First-principles data

With OFR2, we obtain for Ti2N (space group Pnnm) (on the lattice of Hf2N) a computed band gap Eg of 0.0 eV.